At the an optimally tuned hybrid (PBE-based) level, CaCo2O4 (Pnma) shows a calculated difference between the minimum direct gap and the fundamental gap with the optimally tuned hybrid functional of 0.01 eV, a tuned percentage of short-range HF exchange of 5.1 % and a Wannier function spread (tuning orbital) of 1.82 Å².
At the an optimally tuned hybrid (PBE-based, with a spin-orbit correction) level, monoclinic Be2Ge2As3P (C2) shows a calculated difference between the minimum direct gap and the fundamental gap with the optimally tuned hybrid functional of 0.39 eV.
At the an optimally tuned hybrid (PBE-based, with a spin-orbit correction) level, tetragonal ZnGeTeO6 (P4_2nm) shows a calculated difference between the minimum direct gap and the fundamental gap with the optimally tuned hybrid functional of 0.00 eV.